Simulation summary

With r2SCAN+rVV10, we obtain for R-3c GaF3(01-12) covered by I-42m Zr3GeO8(001) a work of separation W_sep of 1.63 J/m², a minimum distance across the interface d_min of 1.89 angstrom and an interface dipole Δ of -1.92 eV.

Calculations on Pm-3m SrTiO3(100) covered by P4/nmm LaOCl(001) with r2SCAN+rVV10 yield a work of separation W_sep of 0.583 J/m², a minimum distance across the interface d_min of 2.69 angstrom and an interface dipole Δ of -0.675 eV.

With r2SCAN+rVV10, we obtain for F-43m GaP(111)B covered by R-3m Bi2Te3(0001) a work of separation W_sep of 0.33 J/m² and a minimum distance across the interface d_min of 2.70 angstrom.

Calculations on Fm-3m Cu(100) covered by P4132 Ta3Al2C(100) with r2SCAN+rVV10 yield a work of separation W_sep of 3.55 J/m², a minimum distance across the interface d_min of 2.00 angstrom and a contact potential difference Φ(Ta3Al2C) − Φ(Cu) of -0.562 eV.

With r2SCAN+rVV10, we obtain for F-43m GaSb(100) covered by Ima2 Sr2In2O5(100) a work of separation W_sep of 2.78 J/m², a minimum distance across the interface d_min of 1.81 angstrom and an interface dipole Δ of -0.49 eV.

Calculations on P63/mmc La(0001) covered by Pm-3m LuPd(110) with r2SCAN+rVV10 yield a work of separation W_sep of 2.01 J/m², a minimum distance across the interface d_min of 2.94 angstrom and a contact potential difference Φ(LuPd) − Φ(La) of 0.209 eV.

Calculations on Cmcm LaRh(001) on Pnma GdGaO3(001) with r2SCAN+rVV10 (remark: this method failed a lab check: work of separation) yield a work of separation W_sep of 2.10 J/m².

With r2SCAN+rVV10, we obtain for R-3m NaHoS2(10-14) covered by I4mm Pb2ZrTiO6(110) [perovskite (100)] a work of separation W_sep of 1.68 J/m², a minimum distance across the interface d_min of 2.34 angstrom and an interface dipole Δ of -0.694 eV.